Q: What does r2SCAN meta-GGA give for Li2NdGdF8 in I-4?
A: The energy of the next same-spin conduction band above the lowest conduction band is 0.00 eV, the energy distance to the bottom of the conduction band of opposite spin is 1.69 eV, the effective mass of a hole (m*$_h$) is 25 m₀, the valence band DOS mass is 16 m₀, the effective density of states at the valence band edge at 300 K is 1.7e+21 cm⁻³ and the spacing between the uppermost valence band and the next one of like spin is 0.00 eV.